At the r²SCAN level, L12 triiron aluminide (space group Pm3̄m, #221) shows a volume of the conventional unit cell of 48.20 Å³, a number of atoms in the cell of 4 and a volume per atom of 12.05 Å³.
At the HISS level, orthorhombic Sc-Ni-Al compound ScNiAl₂ (space group Cmcm, #63) shows a volume of the conventional unit cell of 250.5 Å³, a number of formula units Z of 4 and a volume per atom of 15.65 Å³.